Task: estimate the r2SCAN+rVV10 result for CsLuSe2 in R-3m.
Answer: E_above_hull 0.0 meV per atom, cohesive energy Ec 4.66 eV per atom and density 6.32 g cm⁻³

Q: What does r2SCAN on a learned potential's paths give for O vacancy (v_O) diffusion in perovskite BiInO3 in Pna21 (ion charge: -2, path: the easiest that leads in all three directions)?
A: The 3D migration barrier is 0.60 eV.

Q: What does r2SCAN with spin–orbit coupling give for ordered GeTe0.5Se0.5 in R3m (remark: The undoped crystal's own electrons and holes change the coefficient by 10 μV/K or more up to 10¹⁸ per cm³ at 300 K, up to 10¹⁹ at 600 K and up to 10²⁰ at 900 K, and the second set's often at heavier doping and lower temperature too. Those values, of which some even have their sign reversed, hang on the gap, and on giving electrons and holes the same relaxation time. r2SCAN usually makes a gap too narrow. HSE06 gives these bands a gap of 0.30 eV)?
A: The Seebeck coefficient S of the undoped material at room temperature is -92 μV/K, the Seebeck coefficient S of the undoped material at 600 K is -89 μV/K and the Seebeck coefficient S of the undoped material at 900 K is -88 μV/K.

Task: estimate the r²SCAN result for a nanosheet of NbWTe4 (+1% in-plane uniaxial strain perpendicular to the shortest lattice vector).
Answer: calculated VBM–CBM gap 0.00 eV

Q: What does r2SCAN+rVV10 give for NaLiCeSe3 in P21/m?
A: The mean Bader atomic volume of sodium is 9.4 Å³, the mean Bader atomic volume of lithium is 4.1 Å³, the mean Bader atomic volume of cerium is 19.5 Å³ and the mean Bader atomic volume of selenium is 37.6 Å³.

Q: What does r2SCAN with spin–orbit coupling give for K3Tl3SnO8 in R-3m?
A: The r2SCAN+SOC band gap is 1.45 eV.

Q: What does r2SCAN+rVV10 give for Rb2AgBaCl5 in Cmc21?
A: The density of states effective mass for electrons is 0.47 m_0, the Nc at room temperature is 8.2e+18 cm⁻³, the energy distance from the lowest conduction band to the next is 0.59 eV, the hole effective mass is 4.5 m_0, the DOS effective mass m*_DOS (holes) is 7.7 m_0 and the effective valence band density of states (300 K) is 5.4e+20 cm⁻³.

Q: What does r2SCAN shifted to the HSE06 gap give for B2S3 in Cc?
A: The long-wavelength refractive index is 2.56, the ion-clamped dielectric constant is 6.55, the refractive index at 589 nm is 2.67, the long-wavelength refractive-index anisotropy is 0.038, the birefringence value (Δn) at λ = 589 nm is 0.053 and the Abbe value is 19.